First-principles data

| crystal | space group | system | functional | remark | result |
|---|---|---|---|---|---|
| YPt3P | P4mm | (001) surface, ending in Y over Pt and, on the other side, ending in P over 2 Pt | r²SCAN | - | surface energy γ̄ (mean of top and bottom surfaces) 1.39 J m⁻²; mean surface stress (f_xx + f_yy)/2 (tension positive) 0.3 N/m |
| glassy Ga–O (40 at.% Ga and 60 at.% O) | - | indium-for-gallium substitution (In_Ga), mean over sites | r²SCAN | the same calculation in HSE06 failed its lab check; a learned potential made the glass | transition level ε(+/0) measured from the VBM -0.04 eV; transition level ε(0/2-) measured from the VBM 3.29 eV |
| safflorite (CoAs2) | Pnnm | - | HSE06 + spin-orbit coupling | - | thermoelectric power of the undoped crystal at 300 K -2 μV K⁻¹; thermoelectric power of the undoped crystal at 600 K -3 μV K⁻¹; thermoelectric power of the undoped crystal at 900 K -4 μV K⁻¹ |
| CaCo2SiB | I4mm | - | r²SCAN | - | imaginary dielectric function ε_2 (interband only) at 0.5 eV 21; imaginary dielectric function ε_2 (interband only) at 0.75 eV 17; imaginary dielectric function ε_2 (interband only) at 1 eV 21; imaginary dielectric function ε_2 (interband only) at 1.25 eV 21; imaginary dielectric function ε_2 (interband only) at 1.5 eV 19; imaginary dielectric function ε_2 (interband only) at 2 eV 12 |